Simulation summary

AlMn3NaO8 (100) (P2_1) was studied in DFT-r2SCAN, where its γ_surf equals 0.95 J/m².

Within DFT-r2SCAN, SnY (Cmcm) is found to have an interband contribution to ε2 at 3 eV of 15 and an interband contribution to ε2 at 5 eV of 9.4.